rhombohedral BiIn2FeO6 (R3)
functional: r²SCANh
remark: not the ground state
total magnetic moment per atom: 0.50 Bohr magnetons per atom

orthorhombic ZrCuZn2 (Cmcm)
functional: r²SCAN
B0: 126 GPa

trigonal Ta3SBr4Cl3 (P3m1)
functional: r²SCAN+rVV10
mean atoms-in-molecules (AIM) basin volume for Ta: 13.5 Å3
mean atoms-in-molecules (AIM) basin volume for S: 24.6 Å3
mean atoms-in-molecules (AIM) basin volume for Br: 29.9 Å3
mean atoms-in-molecules (AIM) basin volume for Cl: 25.7 Å3

TiNb5 (Cmmm)
functional: r²SCAN
real relative permittivity (n² − k²) at 633 nm: -4.2
imaginary part of the dielectric function at 633 nm: 15